First-principles data

Calculations on HgV2P4O14 (space group P-1) with r²SCAN+U yield a magnetic moment of 0.2 μB per atom.